Computed values

AlZnGdGe2 [No. 156]; r2SCAN+rVV10; conventional cell volume 102.4 Å³; number of atoms in the cell 5
Ge11Si [No. 156]; DFT-PBE; volume of the conventional unit cell (Z = 1) 282.3 Å³; volume per atom 23.52 Å³
ordered CdTe0.75Se0.25 [No. 215]; Stillinger-Weber (force field); cell volume V 258.6 Å³; number of atoms in the cell 8
CrB2O4F2 [No. 8]; r2SCAN+rVV10; volume of the unit cell (18 atoms) 151.6 Å³
SnAgBaNaSe4 [No. 82]; r2SCAN+rVV10; volume of the conventional unit cell 456.6 Å³; number of atoms in the cell 16
NiPdCu4Zn6 [I4/mmm]; DFT (LDA); unit cell volume (24 atoms) 285.4 Å³
Al2CuAg [No. 160]; DFT-PBE; unit cell volume (hexagonal axes, 12 atoms) 187.1 Å³; volume per atom 15.59 Å³
MoHfN2 [No. 187]; PET-OMAD-S (machine-learned potential); unit cell volume (Z = 1) 42.64 Å³
TiRaO3 [No. 38]; DFT-r2SCAN; unit cell volume (Z = 2) 139.6 Å³
Cs4Li3MgAsTe3 [C2/m]; HSE06+D3; cell volume V 1497 Å³; number of atoms in the cell 48; volume per atom 31.18 Å³
SmPS4 [No. 142]; DFT-r2SCAN; conventional cell volume 2276 Å³; number of formula units Z 16; volume per atom 23.71 Å³
La2Si2O7 (lanthanum disilicate) [No. 12]; r2SCAN+D4; cell volume V (22 atoms) 320.9 Å³; volume per atom 14.59 Å³